{"formula": "Hf₃In₃Mn₂", "sg": "P6̄2m, No. 189", "xc": "r2SCAN meta-GGA", "spectral extent of optical hyperbolicity [eV]": 0.00, "mean ε2 over 800–2500 nm (interband only, no Drude term)": 39}
{"formula": "Pd₂Y₃", "sg": "P4/mbm, No. 127", "xc": "r2SCAN meta-GGA", "spectral extent of optical hyperbolicity [eV]": 0.00, "mean ε2 over 800–2500 nm (interband only, no Drude term)": 42}
{"formula": "Al₂MgZn", "sg": "I4/mmm, No. 139", "xc": "r2SCAN meta-GGA", "spectral extent of optical hyperbolicity [eV]": 0.00, "mean ε2 over 800–2500 nm (interband only, no Drude term)": 47}
{"formula": "GaMg₂Pd₂Sc", "sg": "Pmc2₁, No. 26", "xc": "r2SCAN meta-GGA", "spectral extent of optical hyperbolicity [eV]": 0.00, "mean ε2 over 800–2500 nm (interband only, no Drude term)": 48}
{"formula": "LaSn₃ (lanthanum tristannide)", "sg": "P6₃/mmc, No. 194", "xc": "r2SCAN meta-GGA", "spectral extent of optical hyperbolicity [eV]": 0.00, "mean ε2 over 800–2500 nm (interband only, no Drude term)": 47}
{"formula": "LaPdCu2", "sg": "Cmcm", "xc": "r2SCAN meta-GGA", "spectral extent of optical hyperbolicity [eV]": 0.00, "mean ε2 over 800–2500 nm (interband only, no Drude term)": 36}
{"formula": "Ir₂Mg₂Si", "sg": "Immm, No. 71", "xc": "r2SCAN meta-GGA", "spectral extent of optical hyperbolicity [eV]": 0.00, "mean ε2 over 800–2500 nm (interband only, no Drude term)": 18}
{"formula": "B₂InRu₅Y₂", "sg": "P4/mbm, No. 127", "xc": "r2SCAN meta-GGA", "spectral extent of optical hyperbolicity [eV]": 0.00, "mean ε2 over 800–2500 nm (interband only, no Drude term)": 38}
{"formula": "AlCuGd", "sg": "P6̄2m, No. 189", "xc": "r2SCAN meta-GGA", "spectral extent of optical hyperbolicity [eV]": 0.00, "mean ε2 over 800–2500 nm (interband only, no Drude term)": 33}
{"formula": "Ta3Ag", "sg": "Cmmm", "xc": "r2SCAN meta-GGA", "spectral extent of optical hyperbolicity [eV]": 0.00, "mean ε2 over 800–2500 nm (interband only, no Drude term)": 47}
{"formula": "IrTi₃", "sg": "Immm, No. 71", "xc": "r2SCAN meta-GGA", "spectral extent of optical hyperbolicity [eV]": 0.00, "mean ε2 over 800–2500 nm (interband only, no Drude term)": 39}
{"formula": "Au₇Sr₂Zn", "sg": "P4̄m2, No. 115", "xc": "r2SCAN meta-GGA", "spectral extent of optical hyperbolicity [eV]": 0.00, "mean ε2 over 800–2500 nm (interband only, no Drude term)": 34}
{"formula": "La2Mg4RhAg", "sg": "Amm2", "xc": "r2SCAN meta-GGA", "spectral extent of optical hyperbolicity [eV]": 0.00, "mean ε2 over 800–2500 nm (interband only, no Drude term)": 36}
{"formula": "Bi₉La₂Sr", "sg": "P4/mmm, No. 123", "xc": "r2SCAN+rVV10", "spectral extent of optical hyperbolicity [eV]": 0.00, "mean ε2 over 800–2500 nm (interband only, no Drude term)": 42}
{"formula": "AgGaSn₂", "sg": "P4/mmm, No. 123", "xc": "r2SCAN meta-GGA", "spectral extent of optical hyperbolicity [eV]": 0.00, "mean ε2 over 800–2500 nm (interband only, no Drude term)": 66}
{"formula": "IrLa₂Ru₃", "sg": "R3̄m, No. 166", "xc": "r2SCAN meta-GGA", "spectral extent of optical hyperbolicity [eV]": 0.00, "mean ε2 over 800–2500 nm (interband only, no Drude term)": 70}